Computed values

formula	space group	method	average electron effective mass [m_e]
rhombohedral SrCa2V2O8	R-3m	r2SCAN	2.80
tetragonal Li2BeGeO4	I-4	r2SCAN	0.54